cubic CdMgRb2F6 [Fm-3m, #225], +0.75% biaxial strain in the (001) plane | r2SCAN+SOC | E_strain: 0.749 meV/atom | average in-plane stress (σxx + σyy)/2 (tensile > 0): 1.046 GPa
1T-HfSe2 [P-3m1], +4.5% shear strain between [1-100] and [0001] | mBEEF | calculated energy band gap: 0.8 eV; vs measured: unstrained HfSe2 (P-3m1): band gap 1.1 eV
tetragonal FeMnLaP2 [I-4m2, #119] | r2SCAN | magnitude of e²qQ/h at the Mn site: 21.7 MHz | highest nuclear quadrupole resonance frequency of manganese: 5.75 MHz | main component Vzz of the EFG tensor at Fe: -2.44 ×10²¹ V/m² | iron electric field gradient (EFG) asymmetry parameter: 0.78 | main component Vzz of the EFG tensor at P: -1.74 ×10²¹ V/m² | phosphorus electric field gradient (EFG) asymmetry parameter: 0.09
Cd3SeS2 [Fdd2], Dy on Cd's site, site 16b at 0.0 0.25 0, in the growth that favours it most | r2SCAN+rVV10 with HSE06 band edges | formation energy (charge +1, Fermi level at VBM): -0.52 eV | formation energy (charge 0, Fermi level at VBM): 1.35 eV